Computed values

According to r²SCAN+rVV10, Nb2WSe4S2 (space group R3m) has a volume of 20.9 Å³ per atom.